DFT results

Q: What does DFT (PBEsol) give for orthorhombic BeZn3SeTeS2 (space group Pmm2, no. 25) (remark: doubtful)?
A: The mean electronic relative permittivity is 7.054 and the long-wavelength refractive index (mean over directions) is 2.656.

Q: What does HLE16 give for monoclinic CsC2O2 (space group C2/m, no. 12)?
A: The mean electronic relative permittivity is 2.331 and the long-wavelength refractive index (mean over directions) is 1.527.